First-principles data

Q: What does r²SCAN give for Ge₂PdZr₂ (No. 12)?
A: The reflectivity at 450 nm is 45 %, the reflectivity at 550 nm is 50 %, the reflectivity at 633 nm is 51 % and the reflectivity at 650 nm is 51 %.

Task: estimate the r²SCAN result for ZrTi3Mn2 (P4/mmm).
Answer: reflectivity at 450 nm 53 %, reflectivity at 550 nm 54 %, reflectivity at 633 nm 54 % and reflectivity at 650 nm 55 %